Computed values

* VCo4Zn3 (I4/mmm): r2SCAN net magnetic moment 0.00 μB/atom
* GdLaMg2Pt4Sc4 (C2/m, monoclinic): HSE06 net magnetic moment 0.63 μB/atom
* Sc3Ge2 (P4/mbm): r2SCAN net magnetic moment 0.00 μB/atom
* Lu2NiO5 (Pnma, orthorhombic): r2SCAN+U net magnetic moment 0.00 μB/atom